Calculated properties

| formula | symmetry | theory | unit cell volume (6 atoms) [Å³] | volume per atom [Å³] |
|---|---|---|---|---|
| 2H-WSe2 | P63/mmc | optB86b-vdW | 123.8 | 20.64 |